We ran r2SCAN+U on Cs₂Mn(SO₄)F₃ (P2₁/c) and found that its G is 12.4 GPa, its Young's modulus of elasticity is 32.7 GPa, its lateral contraction ratio ν is 0.31, its density is 3.94 g cm⁻³, its hydrostatic bulk modulus is 29.1 GPa and its universal elastic anisotropy index is 0.38.